| Formula | Space group | Method | Result | measured |
|---|---|---|---|---|
| PuNbO5 | C2/m | r2SCAN | ρ_calc 6.22 g/cm3; cohesive energy of the solid 6.32 eV atom⁻¹ | - |
| C₈H₁₆CuF₆N₄O₄V | P2/c, #13 | r2SCAN+rVV10 | ρ_calc 1.97 g/cm3 | - |
| Al2 In1 Sb3 | Imm2, #44 | r2SCAN+rVV10 | ρ_calc 4.79 g/cm3; formation energy with respect to competing phases 2 meV per atom; cohesive energy of the solid 3.31 eV atom⁻¹ | - |
| In1 Os2 Ta1 | Fm3̄m, #225 | r2SCAN+rVV10 | ρ_calc 17.52 g/cm3; cohesive energy of the solid 7.20 eV atom⁻¹; density of states at the Fermi level 0.033 per eV per atom | - |
| 1T-NbTe2 | P-3m1 | r2SCAN+rVV10 | ρ_calc 7.09 g/cm3; formation energy with respect to competing phases 33 meV per atom; cohesive energy of the solid 4.44 eV atom⁻¹; density of states at the Fermi level 0.57 per eV per atom | NbTe2 (C2/m): density 7.6 g/cm³ |
| SnPd2Cu | P4/mmm | r2SCAN | ρ_calc 10.69 g/cm3; average nearest-neighbor distance ⟨dNN⟩ 2.768 Å; unit-cell parameter a 4.011 Å; cell parameter along the c axis 3.816 Å; ⟨d⟩ from the Sn site to its 12 NNs 2.791 Å | SnPd2Cu (cabriite, Pmmm): density 10.7 g/cm³ (calculated from measured cell, X-ray) |
| Cs4 Cu1 K2 O8 Si2 | P4₂/mnm, #136 | r2SCAN | ρ_calc 4.26 g/cm3; formation energy with respect to competing phases -8 meV per atom; cohesive energy of the solid 4.54 eV atom⁻¹ | - |
| Cu1 Si1 V1 | Pnma, #62 | r2SCAN | ρ_calc 6.23 g/cm3; formation energy with respect to competing phases 59 meV per atom; cohesive energy of the solid 4.73 eV atom⁻¹; density of states at the Fermi level 0.29 per eV per atom | - |
| LaNb3Te3O18 | P-3m1 | PBEsol | ρ_calc 5.25 g/cm3; formation energy with respect to competing phases 53 meV per atom | - |
| As2 In2 Sr1 | P6₃/mmc, #194 | r2SCAN+rVV10 | ρ_calc 5.52 g/cm3; formation energy with respect to competing phases -61 meV per atom; cohesive energy of the solid 3.47 eV atom⁻¹ | - |
| Dy1 S3 Sc1 | Pnma, #62 | r2SCANh | ρ_calc 4.76 g/cm3; formation energy with respect to competing phases 3 meV per atom | - |
| B3 Ta5 | P2/m, #10 | r2SCAN | ρ_calc 15.01 g/cm3; formation energy with respect to competing phases 15 meV per atom; cohesive energy of the solid 7.97 eV atom⁻¹; density of states at the Fermi level 0.35 per eV per atom | - |